DFT results

Within r²SCAN+rVV10, FeSc₂O₄(OH) [P3m1, no. 156] is found to have a conventional cell volume (Z = 1) of 97.02 Å³.
MgLaCuP₂ [P3m1, no. 156] was studied in OFR2, where its volume of the conventional unit cell equals 100.7 Å³ and its number of atoms in the cell equals 5.
Within HSE06+D3, ScAgP₂Se₆ [P-31c, no. 163] is found to have a unit-cell volume of 498.1 Å³, a number of formula units Z of 2 and a volume per atom of 24.90 Å³.
Within r2SCAN, YCoSi [Pnma, no. 62] is found to have a conventional cell volume (Z = 4) of 201.5 Å³ and a volume per atom of 16.79 Å³.
CoFe₈ [I4/mmm, no. 139] was studied in PET-OMat-S (machine-learned potential), where its cell volume V (18 atoms) equals 191.7 Å³.
face-centered cubic antimony was studied in PBEsol, where its volume of the unit cell equals 105.0 Å³ and its number of atoms in the cell equals 4.
AlAsO3 [Pnma] was studied in r²SCAN+rVV10, where its volume of the unit cell equals 195.6 Å³ and its number of atoms in the cell equals 20.
ordered Sc₀.₈Al₀.₂N [I4/m, no. 87] was studied in PET-OMAD-S (machine-learned potential), where its volume of the conventional unit cell equals 212.5 Å³, its number of atoms in the cell equals 20 and its volume per atom equals 10.63 Å³.
KTlAu2I4 [I222] was studied in PBEsol, where its unit-cell volume equals 580.1 Å³ and its number of formula units Z equals 2.
Sc₃CoAg [Fmmm, no. 69] was studied in r2SCAN, where its volume of the unit cell (Z = 8) equals 775.6 Å³.
Within PBEsol, NbMoN₂ [P-6m2, no. 187] is found to have a volume of the conventional unit cell (4 atoms) of 41.07 Å³ and a volume per atom of 10.27 Å³.
Within WC, SrP₃ [C2/m, no. 12] is found to have a unit cell volume of 342.4 Å³, a number of atoms in the cell of 16 and a volume per atom of 21.40 Å³.
Within MACE-MPA-0 (machine-learned potential), orthorhombic lanthanum tantalate is found to have a conventional cell volume of 337.7 Å³ and a number of atoms in the cell of 24.
Within r2SCAN, Sr₄Li₃AgTe₄F₄ [I-42m, no. 121] is found to have a unit cell volume (32 atoms) of 712.6 Å³ and a volume per atom of 22.27 Å³.
Within r2SCAN, Nb2Ru [P-3m1] is found to have a unit cell volume of 98.14 Å³, a number of atoms in the cell of 6 and a volume per atom of 16.36 Å³.
Within r2SCAN, NbMoPt4 [Pmmm] is found to have a unit-cell volume of 92.93 Å³ and a number of formula units Z of 1.
Li3InV2O8 [R3] was studied in r2SCAN, where its volume of the unit cell (hexagonal axes) equals 1630 Å³ and its number of formula units Z equals 9.
chalcopyrite-type zinc tin antimonide was studied in vdW-DF-C09, where its unit cell volume equals 511.8 Å³, its number of formula units Z equals 4 and its volume per atom equals 31.99 Å³.
Within OFR2, Hf2Nb2CN3 [P-3m1] is found to have a conventional cell volume (Z = 1) of 89.54 Å³.
Within r²SCAN+rVV10, RbYMgBr₆ [P-31c, no. 163] is found to have a volume of the unit cell of 637.4 Å³ and a number of formula units Z of 2.
Within SevenNet-l3i5 (machine-learned potential), Mo₂CB [R-3m, no. 166] (remark: doubtful: it relaxed to a cell whose proportions differ from the given one's by over 8%) is found to have a volume of the conventional unit cell (hexagonal axes, Z = 3) of 132.7 Å³.
Within r2SCAN, Mg₁₅TaSi₁₆O₄₈ [Cm, no. 8] is found to have a conventional cell volume (Z = 2) of 1323 Å³.
Within r²SCAN-L, B2 rhodium aluminide [Pm-3m, no. 221] is found to have a cell volume V (2 atoms) of 26.70 Å³.
Within r2SCAN, Cu₂MgTiS₄ [I-4, no. 82] is found to have a unit cell volume of 313.3 Å³ and a number of formula units Z of 2.